{"formula": "junction between Al0.125Ga0.875As and GaAs, strained to In0.3125Ga0.6875As (001)", "xc": "HSE06+SOC", "electron barrier from Al0.125Ga0.875As into GaAs [eV]": -0.071, "hole barrier from Al0.125Ga0.875As into GaAs [eV]": -0.073, "computed bandgap of Al0.125Ga0.875As [eV]": 1.099, "computed bandgap of GaAs [eV]": 0.954}